Calculated properties

Within r2SCAN, Y5MgIn6 intermetallic (Immm) is found to have a spectral position of the reflectivity minimum of 660 nm and a reflectance R(λ_dip) of 53 %.
Within r2SCAN+rVV10, Nb4AlTe4Se4 (F-43m) is found to have an energy above the hull (EAH) of 0.0 meV per atom, an E_coh per atom of 4.79 eV atom⁻¹, a ρ_calc of 6.15 g/cm^3 and a formation energy per atom including spin-orbit coupling of -0.807 eV atom⁻¹.
RuRh3In4 intermetallic (Cmmm) was studied in phonons alone in r2SCAN, at 300 K, where its electron mean free path λ at 300 K (r2SCAN, with any SOC correction) equals 60.9 nm and its resistivity due to phonon scattering at 300 K, calculated with the r2SCAN functional and any correction for spin-orbit interaction equals 4.42 micro-ohm cm.
Ca3Rh2Bi4 intermetallic (C2/m) was studied in r2SCAN+rVV10, where its Im ε_inter at ħω = 0.5 eV equals 43, its Im ε_inter at ħω = 0.75 eV equals 38, its Im ε_inter at ħω = 1 eV equals 32, its Im ε_inter at ħω = 1.25 eV equals 26, its Im ε_inter at ħω = 1.5 eV equals 20 and its Im ε_inter at ħω = 2 eV equals 13.
LaPd9Bi2 intermetallic (P4/mmm) was studied in r2SCAN, where its Im ε_inter at ħω = 3 eV equals 14 and its Im ε_inter at ħω = 5 eV equals 8.1.
Within HSE06, the strontium vanadium oxide Sr3V2O8 (R-3m) is found to have a calculated band gap of 5.24 eV. Experiment gives Sr3V2O8 (R-3m) an optical gap of 3.85 eV (rhombohedral, fundamental absorption boundary, optical absorption).
the hafnium zirconium tin selenide Hf2ZrSn2Se10 (P-3m1) ((0001)-plane biaxial strain: +2%) was studied in PET-MAD-S 1.6+D3(BJ) (machine-learned potential), where its elastic strain energy equals 8.264 meV per atom and its direction-averaged in-plane stress σ_ip (positive for tension) equals 2.480 GPa.
Within r2SCAN, W2PdPt3 intermetallic (Pmm2) is found to have a bulk modulus of 302 GPa.
P-type transport in sodalite-type Al6Sr4O12Te was studied in HSE06 with spin–orbit coupling (remark: The holes are so heavy that they may hop rather than move in bands, which the calculation assumes), where its maximum PF/τ at 300 K equals 7.1 ×10¹⁰ W/(m K² s), its maximum PF/τ at 600 K equals 5.5 ×10¹⁰ W/(m K² s) and its maximum PF/τ at 900 K equals 4.1 ×10¹⁰ W/(m K² s).
Within HSE06 with spin–orbit coupling, mobile electrons in ordered CuAlTe1.5S0.5 (C2) is found to have a S (900 K, doping 1e+18 cm⁻³) of -518 μV K⁻¹, a S (900 K, doping 1e+19 cm⁻³) of -328 μV K⁻¹, a S (900 K, doping 1e+20 cm⁻³) of -190 μV K⁻¹ and a S (900 K, doping 1e+21 cm⁻³) of -103 μV K⁻¹.
the iron silicide Fe9Si (I41/a) (double counting: fixed, bands: pbesol, kelvin: 600) was studied in PBEsol+DMFT at 600 K with a fixed double counting, where its DMFT magnetic-ion character of the band-edge states (lesser of the two edge values, 0 if there is no gap or a broad band defines it) equals 0.00 % and its site-averaged persistent magnetic moment μ_Fe in DMFT equals 1.74 Bohr magnetons.
Within r2SCAN, YScAs2O8 (I-4m2) is found to have a B/G of 2.22, a longitudinal sound velocity of 7.15 km/s, a transverse elastic wave velocity v_t of 3.79 km/s, an average sound speed v_avg of 4.24 km/s, a Debye temperature T_D of 546 K and a glass limit of κ_lat of 1.5 W/mK.
AlCuGeSe4 (I-4) (at 600 kelvin) was studied in r2SCAN, where its lattice heat conductivity equals 3.2 W/mK, its κ_L (isotopically pure) equals 3.3 W/mK, its phonon thermal conductivity κ_ph in grains of size 100 nm equals 2.0 W/mK, its lattice thermal diffusivity equals 1.9 mm²/s, its C_V/V equals 1.74 MJ/(m³ K) and its anharmonic linewidth/frequency (heat-capacity-weighted, %) equals 3.7.
Within r2SCAN, Cr3NiIr4 intermetallic (I4/mmm) is found to have a Ni-site μ_spin magnitude (incl. SOC) of 0.45 Bohr magnetons.
Within r2SCAN, Bi2Mo2O7(TeO3)2 (P-1) is found to have a volume of 14.2 Å³ per atom.
Within r2SCAN, BaCuB2O5 (C2) is found to have a C11 of 131 GPa, a C12 of 40.3 GPa, a C13 of 53.4 GPa, a C22 of 166 GPa, a C23 of 35.7 GPa and a C33 of 60.0 GPa.
Within r2SCAN, VCr3 (Fm-3m) is found to have a Fermi-level density of states of 0.61 per eV per atom.
CuBiP2Se6 (R-3) was studied in r2SCAN+rVV10, where its Se 4p orbital occupancy per atom equals 4.4 and its mean energy of the filled selenium 4p states measured from the valence band edge equals -2.73 eV.
Within Boltzmann equation in r2SCAN, with Mg's mass set to 96, GaMg2SbO6 (R3) (temperature: 300, mass of: Mg, mass: 96.0) is found to have a r2SCAN Boltzmann-transport lattice thermal conductivity κ_lat at 300 K, averaged over x, y and z, with the mass of one element artificially changed of 9.90 W/mK, a largest eigenvalue of κ_lat (r2SCAN, phonon BTE, T = 300 K, one element's mass altered) of 10.04 W/mK, a κ_lat along the lowest-conductivity axis (T = 300 K, BTE, r²SCAN, mass of one atomic species changed) of 9.61 W/mK, a ratio of κ_ph along the most conductive direction to that along the least conductive at 300 K with one element assigned a different mass (Boltzmann transport, r²SCAN meta-GGA) of 1.05, an orientationally averaged lattice thermal conductivity κ_l at 300 K with monoisotopic elements and mass substitution on one species (Peierls–Boltzmann equation, r2SCAN) of 10.14 W/mK and an average frequency-normalised phonon broadening at 300 K from Boltzmann transport in r2SCAN with a modified mass for one element of 1.61 %.
CuHfP2 (P4/nmm) was studied in HSE06 (remark: doubtful: it includes the strain energy of another functional's geometry), where its E_f equals -0.78 eV atom⁻¹.
FeCd2Al3Ga3 intermetallic (P-62m) was studied in PBEsol+SOC, where its calculated band gap equals 0.00 eV.
the potassium zinc arsenide KZnAs (P-6m2) was studied in r2SCAN+rVV10 and r2SCAN, where its phonon frequency ω of the mode with the highest Raman intensity equals 248 cm⁻¹, its area percentage of the strongest Raman peak equals 85, its scattering efficiency per unit path length and solid angle of the strongest Raman peak equals 4400 ×10⁻⁹ per cm per sr, its differential Raman cross section per unit volume summed over all lines equals 5200 ×10⁻⁹ per cm per sr and its mean optical dielectric constant equals 8.24.
Within r2SCAN+rVV10, C14H14CdN2O5S2 (C2/c) is found to have a m_h* (∥ b) of 7.9 m_e, a m_h* (15° from c*) of 10 m_e and a m_h at 15° to [100] of 20 m_e.
Within r2SCAN, La2Ir3AuSn4 intermetallic (P-4m2) is found to have a ⟨q_Bader⟩(La) of 1.64 e, a ⟨q_Bader⟩(Ir) of -1.42 e, a ⟨q_Bader⟩(Au) of -0.83 e and a ⟨q_Bader⟩(Sn) of 0.45 e.